Calculated properties

Ba3O9Ru2Y in No. 164 by DFT-r2SCAN => E_hull 11 meV per atom, cohesive energy per atom 5.73 eV atom⁻¹, density of states at the Fermi level 0.18 per eV per atom, bare Sommerfeld coefficient 6.5 mJ/(mol K²), ρ 6.70 g/cm^3
AgAl2BaSn in No. 107 by DFT-r2SCAN => E_hull 6 meV per atom, cohesive energy per atom 3.45 eV atom⁻¹, density of states at the Fermi level 0.29 per eV per atom, bare Sommerfeld coefficient 3.45 mJ/(mol K²), ρ 5.55 g/cm^3, formation energy with SOC -0.380 eV atom⁻¹
BaBi2Ga in No. 15 by r2SCAN+rVV10 => E_hull 49 meV per atom, cohesive energy per atom 3.18 eV atom⁻¹, density of states at the Fermi level 0.43 per eV per atom, bare Sommerfeld coefficient 4.08 mJ/(mol K²), ρ 7.97 g/cm^3, formation energy with SOC -0.587 eV atom⁻¹
CaPd2Si2 in P4/nmm by DFT-r2SCAN => E_hull 50 meV per atom, cohesive energy per atom 4.69 eV atom⁻¹, density of states at the Fermi level 0.42 per eV per atom, bare Sommerfeld coefficient 4.90 mJ/(mol K²), ρ 5.88 g/cm^3
HoRuSi in No. 62 by DFT-r2SCAN => E_hull 0.0 meV per atom, density of states at the Fermi level 0.74 per eV per atom, bare Sommerfeld coefficient 5.25 mJ/(mol K²), ρ 9.28 g/cm^3
Co3Hf2Mo in No. 194 by DFT-r2SCAN => E_hull 95 meV per atom, cohesive energy per atom 5.61 eV atom⁻¹, density of states at the Fermi level 0.58 per eV per atom, bare Sommerfeld coefficient 8.16 mJ/(mol K²), ρ 11.82 g/cm^3, formation energy with SOC -0.196 eV atom⁻¹
C2HfTi in No. 166 by DFT-r2SCAN => E_hull 47 meV per atom, cohesive energy per atom 7.55 eV atom⁻¹, density of states at the Fermi level 0.12 per eV per atom, bare Sommerfeld coefficient 1.16 mJ/(mol K²), ρ 9.17 g/cm^3, formation energy with SOC -0.987 eV atom⁻¹
CaNi3Ge2 in P6/mmm by DFT-r2SCAN => E_hull 41 meV per atom, cohesive energy per atom 4.40 eV atom⁻¹, density of states at the Fermi level 0.71 per eV per atom, bare Sommerfeld coefficient 10.08 mJ/(mol K²), ρ 6.73 g/cm^3